DFT results

compound & method & O 1s binding energy shift [eV] & Si 2p binding energy shift of the left atom [eV] & right-atom Si 2p BE shift [eV] \\
\hline
Cl–Si(O)–NH–Si–CH$_{3}$ dimer structure at a strain of +1% & r²SCAN ΔSCF with a full core hole & -0.90 & 2.06 & 0.82 \\